Calculated properties

| formula | symmetry | method | net moment per formula unit [μB] |
|---|---|---|---|
| BiIn2RuO8 | Cmmm | r²SCAN | 0.00 |
| Sc₉Cl₁₁ | #38 | r²SCAN | 0.45 |
| post-perovskite MgGeO₃ | #63 | r²SCAN | 0.00 |
| CoB₄ | #58 | r²SCAN | 1.19 |